Formula  Symmetry  Functional  Result
LaCu<sub>2</sub>Ga<sub>3</sub>  P6/mmm, #191  TM  unit cell volume 100.9 Å³; number of atoms in the cell 6
PbSi<sub>5</sub>  C2/m, #12  PET-OMAD-S (machine-learned potential)  conventional cell volume (Z = 4) 545.2 Å³
Ta3Mo5  Fmmm  WC  cell volume V 517.1 Å³; number of formula units Z 4
MgAgCl<sub>3</sub>  R-3, #148  DFT (PBEsol)  unit-cell volume (hexagonal axes, Z = 6) 647.3 Å³
B<sub>6</sub>N<sub>5</sub>As  Amm2, #38  GFN1-xTB (tight binding)  conventional cell volume 229.7 Å³; number of atoms in the cell 24; volume per atom 9.572 Å³
Y<sub>3</sub>Fe<sub>13</sub>Si<sub>2</sub>  P6/mmm, #191  DFT (PBE)  cell volume (Z = 1) 257.8 Å³
HfCu3S4  I-42m  PET-MAD-S 1.6 (machine-learned potential)  cell volume (Z = 2) 303.5 Å³; volume per atom 18.97 Å³
Hf<sub>2</sub>TiC<sub>3</sub>  P-3m1, #164  DFT (PBEsol)  volume of the conventional unit cell (6 atoms) 69.24 Å³